According to PET-MAD-S 1.6+D3(BJ) (machine-learned potential), a 2D slab of Bi4Sb2Te9 in Cm, No. 8 (layer number N = 1) has an energy of cleavage of 0.33 J m-2.
According to PBE+D3(BJ), a 2D slab of TiPI in P3m1, No. 156 (layer number N = 1) has an energy of cleavage of 0.56 J m-2.
At the LDA level, a sheet of skippenite (Bi2Se2Te) in R-3m (1 layer) shows an energy of cleavage of 0.32 J m-2.
At the MACE-MPA-0+D3(BJ) (machine-learned potential) level, a sheet of SnF4 in I4/mmm (1 layer) shows an energy of cleavage of 0.20 J m-2.